Computed values

Formula & Symmetry & Theory & Ni–Se nearest-neighbor distance [Å] & Mn–Se nearest-neighbor distance [Å] \\
\hline
Ni$_3$MnSe$_8$ & R$\bar{3}$m, #166 & r2SCAN+rVV10 & 2.37 & 2.44 \\